Computed values

1. tetragonal BiOBr [P4/nmm]: rev-vdW-DF2 cell volume V 127.6 Å³, number of formula units Z 2
2. BaCaAl8 [P4/mmm]: r2SCAN unit-cell volume 223.0 Å³, number of formula units Z 1
3. CdHgSe₂ [No. 122]: PBEsol unit-cell volume 455.6 Å³, number of formula units Z 4
4. Ag₃SiTe₄ [No. 31]: SevenNet-l3i5 (machine-learned potential) cell volume 501.8 Å³, number of formula units Z 2
5. RbGeI₃ [No. 221]: WC unit cell volume (Z = 1) 201.6 Å³
6. Ti₂NbCN₂ [No. 107]: PBEsol unit-cell volume (12 atoms) 119.3 Å³
7. Ba2SnBi2 [C2/m]: PET-OMat-S+D3(BJ) (machine-learned potential) conventional cell volume (20 atoms) 774.2 Å³, volume per atom 38.71 Å³
8. Ag₂CrO₄ [No. 62]: rVV10 unit-cell volume (Z = 4) 394.8 Å³, volume per atom 14.10 Å³
9. PtCd2Zn [P4/mmm]: PET-MAD-S 1.6 (machine-learned potential) cell volume (4 atoms) 69.56 Å³, volume per atom 17.39 Å³
10. Sr₇Mn₄O₁₅ [No. 139]: r2SCAN+U unit-cell volume (Z = 2) 647.9 Å³, volume per atom 12.46 Å³
11. Mg4Rh8Al3Si [Pm-3m]: MACE-MPA-0 (machine-learned potential) volume of the conventional unit cell 225.7 Å³, number of formula units Z 1
12. AgScF₄ [No. 166]: SevenNet-0 (machine-learned potential) unit cell volume (hexagonal axes) 246.5 Å³, number of atoms in the cell 18
13. Sc₃Pt₄Zn₂ [No. 12]: PBEsol unit cell volume (Z = 2) 297.2 Å³, volume per atom 16.51 Å³
14. Mg₂S₃O [No. 4]: r2SCAN+D3(BJ)-ATM unit cell volume (Z = 2) 194.2 Å³
15. SrCa₂Zr₂Nb₂O₁₂ [No. 166]: PBE volume of the conventional unit cell (hexagonal axes) 809.8 Å³, number of formula units Z 3, volume per atom 14.21 Å³
16. LaOBr [No. 129]: RPBE (remark: it relaxed far from the starting structure) unit cell volume 175.6 Å³, number of atoms in the cell 6
17. BaPtGaSn₂ [No. 107]: WC cell volume 249.6 Å³, number of formula units Z 2
18. InSc₃N₄ [No. 59]: PBEsol cell volume 216.8 Å³, number of atoms in the cell 16
19. Hf9Si8N16 [P63/mcm]: r2SCAN cell volume (Z = 2) 822.4 Å³
20. 3R-WS₂: PET-OMAD-S+D3(BJ) (machine-learned potential) volume of the conventional unit cell (hexagonal axes) 148.1 Å³, number of atoms in the cell 9
21. SrZrO₂Br₂ [No. 99]: PBE+D3(BJ) unit cell volume (6 atoms) 121.2 Å³, volume per atom 20.20 Å³
22. PbGeCSi [No. 156]: LDA unit-cell volume 227.1 Å³, number of atoms in the cell 12, volume per atom 18.93 Å³
23. hcp Ag [No. 194]: r2SCAN unit cell volume (2 atoms) 34.68 Å³, volume per atom 17.34 Å³
24. GaNbO₄ [No. 30]: r2SCAN conventional cell volume (Z = 2) 128.1 Å³
25. hexagonal perovskite Ba₃ZnRu₂O₉: r2SCAN volume of the unit cell 410.4 Å³, number of formula units Z 2, volume per atom 13.68 Å³
26. 3R-NbS₂ [No. 160]: r2SCAN+D4 conventional cell volume (hexagonal axes) 179.5 Å³, number of formula units Z 3
27. V₂TaNbSe₈ [No. 12]: LDA unit cell volume 464.3 Å³, number of atoms in the cell 24
28. NiAu2Ga2 [P3m1]: PET-OMat-S (machine-learned potential) volume of the conventional unit cell (Z = 1) 85.91 Å³, volume per atom 17.18 Å³
29. Zn₃Fe₂Ga₄Te₁₂ [No. 121]: r2SCAN+rVV10 cell volume V 1241 Å³, number of atoms in the cell 42, volume per atom 29.55 Å³
30. BeZnPoTe [Pmc21]: r2SCAN+rVV10 unit cell volume (8 atoms) 211.9 Å³, volume per atom 26.49 Å³
31. La₂TiVO₆ [No. 225]: MACE-MPA-0 (machine-learned potential) volume of the conventional unit cell 499.2 Å³, number of atoms in the cell 40
32. BaSrCa₆Se₈ [No. 44]: HSE06 conventional cell volume (32 atoms) 905.9 Å³, volume per atom 28.31 Å³